DFT results

Crystal	Space group	Theory	Remark	Magnetic moment per formula unit [μB]
cubic LaFeO3	Pm-3m	v2-sregTM	another spin order may be lower	3.32
LiSiAsO5	P321, #150	r2SCAN	-	0.00
BaLaCo4P4	P4/mmm, #123	r2SCAN	-	0.00
AgRuTaO5	P2/m	r2SCAN	-	0.00